DFT results

Q: What does DFT (r2SCAN) give for a neutral Ti vacancy in Heusler Fe2TiSn [Fm-3m] (Ti-rich) (remark: ends as Fe on Ti's site beside a vacancy of Fe)?
A: The formation energy is 1.2 eV.